With HSE06 + SOC, we obtain for hole-type charge carriers in monoclinic CaCuScTe3 [No. 11] a maximum power factor per unit relaxation time (PF/τ) for Seebeck magnitudes ≥ 100 μV/K at room temperature of 4.9 ×10¹⁰ W/(m K² s).
Calculations on hole-type charge carriers in calcite calcium carbonate with r²SCAN + SOC yield a peak τ-scaled power factor σS²/τ at room temperature of 24 ×10¹⁰ W/(m K² s), a peak τ-scaled power factor σS²/τ at 600 K of 33 ×10¹⁰ W/(m K² s) and a peak τ-scaled power factor σS²/τ at 900 K of 32 ×10¹⁰ W/(m K² s).
Calculations on electrons in SrTiO3 [P4mm] with HSE06 + SOC yield a maximum power factor per unit relaxation time (PF/τ) for Seebeck magnitudes ≥ 100 μV/K at room temperature of 18 ×10¹⁰ W/(m K² s).
With DFT-HSE06, we obtain for conduction-band electrons in hexagonal PrBr3 (praseodymium bromide) [No. 176] a maximum power factor per unit relaxation time (PF/τ) for Seebeck magnitudes ≥ 100 μV/K at room temperature of 3.9 ×10¹⁰ W/(m K² s).